YAuCu (I4mm, tetragonal) by HSE12s -> conventional cell volume (6 atoms) 118.3 Å³
ZnSbSe (Pmn21, orthorhombic) by rev-vdW-DF2 -> volume of the unit cell 140.9 Å³, number of atoms in the cell 6
PtMnS4 (P2/m, monoclinic) by rVV10 (remark: not the ground state) -> conventional cell volume 113.2 Å³, number of formula units Z 1, volume per atom 18.86 Å³
ScInAlN3 (P3m1, trigonal) by SevenNet-0+D3(BJ) (machine-learned potential) -> volume of the conventional unit cell (6 atoms) 64.67 Å³, volume per atom 10.78 Å³